Simulation summary

Formula; Symmetry; System; Functional; Result
Sr3Pd2P3; Cmcm; (130) surface; r²SCAN; E_surf 0.78 J/m²
Bi2Sn; C2/m; -; r²SCAN+rVV10; "PDOS(EF) of tin 5s orbitals per eV per atom of Sn 0.083; PDOS(EF) of tin 5p orbitals per eV per atom of Sn 0.38; PDOS(EF) of bismuth 6s orbitals per eV per atom of Bi 0.038; PDOS(EF) of bismuth 6p orbitals per eV per atom of Bi 0.46"
Au5Sb; Cmmm; -; r²SCAN; "absorption cross section per particle volume (C_abs/V) for a small sphere immersed in water, 400 to 700 nm 18 μm²/μm³; absorption cross section per particle volume (C_abs/V) for a small sphere immersed in water, 700 to 1350 nm 3.2 μm²/μm³"
Ba4O3; R-3m; -; r²SCAN+rVV10; number of interstitial electrons per formula unit 0.17